Calculations on CrMnLi$_2$F$_6$ [P1, no. 1] with HSE06 yield a computed least direct gap of 4.45 eV.
Calculations on La2(CN2)3 [C2/m] with HSE06 yield a computed least direct gap of 3.85 eV, a density of 4.01 g/cm³ and an energy above competing phases of -297 meV/atom.
With HSE06, we obtain for Ir$_2$Sc$_2$O$_7$ [Fd$\bar{3}$m, no. 227] a computed least direct gap of 1.00 eV.
With r²SCANh, we obtain for BeCN$_2$ [I$\bar{4}$2d, no. 122] a computed least direct gap of 5.75 eV, a density of 2.17 g/cm³ and an energy above competing phases of 70 meV/atom.
When BaO (Fm-3m) is measured, the smallest direct gap is 3.98 eV (NaCl type, single crystal, 2 K, direct gap at X point). With G0W0 from r²SCAN, plus r²SCAN's shift by spin-orbit coupling, we obtain for rock-salt BaO (with r2SCAN cell and atomic positions) a computed least direct gap of 3.81 eV.
With HSE06, we obtain for C$_{14}$H$_4$N$_4$F$_6$ [P$\bar{1}$, no. 2] a computed least direct gap of 3.40 eV and a computed band gap with spin-orbit coupling of 3.38 eV.
Calculations on Tl$_2$RaPo$_2$ [R$\bar{3}$m, no. 166] with HSE06 yield a computed least direct gap of 1.99 eV, a computed band gap with spin-orbit coupling of 1.00 eV and a computed least direct gap with spin-orbit coupling of 1.11 eV.
With HSE06, we obtain for K3AgGe4 [Pmmn] a computed least direct gap of 1.73 eV and a computed band gap with spin-orbit coupling of 1.30 eV.
Calculations on InMnO$_3$ [P$\bar{1}$, no. 2] with HSE06 yield a computed least direct gap of 3.26 eV.
Calculations on Os$_2$Mg$_4$NaH$_{13}$ [P6$_3$/mmc, no. 194] with HSE06 yield a computed least direct gap of 4.54 eV, a computed band gap with spin-orbit coupling of 4.37 eV and a computed least direct gap with spin-orbit coupling of 4.37 eV.
Calculations on Li$_2$S$_5$O$_{16}$ [C2/c, no. 15] with HSE06 yield a computed least direct gap of 6.93 eV and a computed band gap with spin-orbit coupling of 6.92 eV.
With HSE06, we obtain for TaScRa$_2$O$_6$ [Fm$\bar{3}$m, no. 225] a computed least direct gap of 4.70 eV, a computed band gap with spin-orbit coupling of 4.55 eV and a computed least direct gap with spin-orbit coupling of 4.55 eV.
With HSE06, we obtain for LiNO3 [R-3] a computed least direct gap of 5.09 eV.
Calculations on CdNa$_4$P$_2$ [Pmn2$_1$, no. 31] with HSE06 yield a computed least direct gap of 0.66 eV.
Calculations on CaIn2Se4 [R-3m] with HSE06 yield a computed least direct gap of 0.85 eV and a computed band gap with spin-orbit coupling of 0.70 eV.
With HSE06, we obtain for LiMo$_3$O$_{16}$P$_3$ [P$\bar{1}$, no. 2] a computed least direct gap of 2.22 eV.
Calculations on K$_{2}$ZnGeTe$_{4}$ [I$\bar{4}$2m, tetragonal] with HSE06 yield a computed least direct gap of 1.36 eV.
Calculations on MgTl$_6$Cl$_8$ [Fm$\bar{3}$m, no. 225] with HSE06 yield a computed least direct gap of 3.35 eV, a computed band gap with spin-orbit coupling of 3.14 eV and a computed least direct gap with spin-orbit coupling of 3.14 eV.
Calculations on Se$_5$S [C2, no. 5] with r²SCAN+D4 yield a computed least direct gap of 1.53 eV.
Calculations on TiNaRbF$_6$ [P312, no. 149] with HSE06 yield a computed least direct gap of 7.32 eV and a computed band gap with spin-orbit coupling of 7.31 eV.
With r²SCAN+rVV10, we obtain for Tm$_2$PrRb$_3$Te$_6$ [C2/m, no. 12] (remark: 4f levels left out) a computed least direct gap of 2.18 eV.
Calculations on Gd$_4$O$_9$ [Cm, no. 8] with HSE06 yield a computed least direct gap of 4.80 eV.
Calculations on CuErBaTe$_2$Se [Cmcm, no. 63] with HSE06 (remark: 4f levels left out) yield a computed least direct gap of 1.71 eV, a computed band gap with spin-orbit coupling of 1.09 eV and a computed least direct gap with spin-orbit coupling of 1.58 eV.
Calculations on ErDy$_2$Rb$_3$O$_6$ [C2/m, no. 12] with HSE06 (remark: 4f levels left out) yield a computed least direct gap of 5.19 eV.
Calculations on BaCoF4 [Cc] with HSE06 yield a computed least direct gap of 5.14 eV.
Calculations on AlB2P3 [Imm2] with HSE06 yield a computed least direct gap of 1.53 eV.
Calculations on InGeAsSe [R3m, no. 160] with HSE06+D3 yield a computed least direct gap of 1.01 eV, a density of 5.58 g/cm³ and an energy above competing phases of 62 meV/atom.
Experiment gives ZnO (P63mc) a band gap of 3.37 eV (wurtzite). With HSE06, we obtain for wurtzite ZnO a computed least direct gap of 2.55 eV.
Calculations on WLu$_2$O$_6$ [P2$_1$2$_1$2$_1$, no. 19] with HSE06 yield a computed least direct gap of 5.01 eV, a computed band gap with spin-orbit coupling of 4.89 eV and a computed least direct gap with spin-orbit coupling of 4.89 eV.
Calculations on C8H12NO5PS2 [P21/m] with HSE06 yield a computed least direct gap of 5.30 eV and a computed band gap with spin-orbit coupling of 5.27 eV.
With HSE06, we obtain for Ti$_6$Zr$_4$KCs$_7$Ge$_6$O$_{35}$Te [P1, no. 1] a computed least direct gap of 3.69 eV.
With HSE06, we obtain for Ag$_4$SO$_4$Te [P2$_1$3, no. 198] a computed least direct gap of 1.75 eV, a computed band gap with spin-orbit coupling of 1.55 eV, a density of 6.21 g/cm³ and an energy above competing phases of -20 meV/atom.